First-principles data

intermetallic CaY$_{4}$Ni$_{2}$Bi in I4/mcm by r2SCAN -> bulk modulus B$_{0}$ 58 GPa
SrRuAs (strontium ruthenium arsenide) in P4/nmm by rVV10 -> bulk modulus B$_{0}$ 33 GPa
Fe2AsTe3 in Pm by r2SCAN -> bulk modulus B$_{0}$ 81 GPa
YNi2Cu in R-3m by r2SCAN -> bulk modulus B$_{0}$ 135 GPa
Ba2P3 in P21/c by r2SCAN+rVV10 -> bulk modulus B$_{0}$ 40 GPa
titanite-type CaSi2O5 in C2/c by HSE06 -> bulk modulus B$_{0}$ 179 GPa; vs experimental value: bulk modulus = 178.2 GPa (titanite structure, A2/a, isothermal, high-pressure phase, K' fixed at 4, high-pressure X-ray diffraction)
half-Heusler TaIrGe by r2SCAN -> bulk modulus B$_{0}$ 216 GPa
CdSb$_{2}$ (cadmium antimonide) in P$\bar{3}$m1 by LDA -> bulk modulus B$_{0}$ 57 GPa
Ni$_{9}$Se$_{2}$S$_{4}$ in P321 by r2SCAN -> bulk modulus B$_{0}$ 130 GPa
intermetallic Y$_{3}$RuZn$_{2}$ in P4/mmm by r2SCAN -> bulk modulus B$_{0}$ 78 GPa
intermetallic Ti$_{2}$Ir$_{5}$Mn in Amm2 by PET-OMat-S (machine-learned potential) -> bulk modulus B$_{0}$ 210 GPa
Ca$_{2}$ZrO$_{4}$ (calcium zirconium oxide) in Pbam by r2SCAN -> bulk modulus B$_{0}$ 134 GPa
intermetallic CaAu$_{2}$Zn$_{2}$Ga in P$\bar{3}$m1 by r2SCAN -> bulk modulus B$_{0}$ 71 GPa
Hg$_{8}$Mo$_{3}$O$_{13}$ (mercury molybdenum oxide) in P$\bar{1}$ by r2SCAN+rVV10 -> bulk modulus B$_{0}$ 51 GPa
CsInTe2 in I4/mcm by r2SCAN -> bulk modulus B$_{0}$ 16 GPa
LaCoSn2Bi in P4/mmm by r2SCAN+rVV10 -> bulk modulus B$_{0}$ 74 GPa
langbeinite-type Cs$_{2}$Ni$_{2}$Mo$_{3}$O$_{12}$ by r2SCAN+U -> bulk modulus B$_{0}$ 50 GPa
Cu$_{2}$InAlTe$_{4}$ (copper indium aluminum telluride) in I$\bar{4}$2m by PBEsol -> bulk modulus B$_{0}$ 55 GPa
Zr2V2FeCo in Amm2 by r2SCAN -> bulk modulus B$_{0}$ 126 GPa
intermetallic Ti$_{2}$Co$_{2}$Pd in P4/mbm by r2SCAN -> bulk modulus B$_{0}$ 166 GPa
Sc5Pt4Al in P4/mmm by r2SCAN -> bulk modulus B$_{0}$ 126 GPa
RbCO$_{3}$ in C2/c by r2SCAN -> bulk modulus B$_{0}$ 27 GPa
Zr5GaSn3 in P63/mcm by r2SCAN -> bulk modulus B$_{0}$ 115 GPa
Mg2Co3O8 in P-1 by r2SCAN+U -> bulk modulus B$_{0}$ 169 GPa